Simulation summary

At the PBEsol+D3(BJ) level, Cs2Zn2Cl3Br3 (P-6m2, No. 187) shows a conventional cell volume of 272.8 Å³ and a number of formula units Z of 1.
At the r2SCAN+rVV10 level, UTe4Cl6 (C2/m, No. 12) shows a conventional cell volume (22 atoms) of 744.5 Å³ and a volume per atom of 33.84 Å³.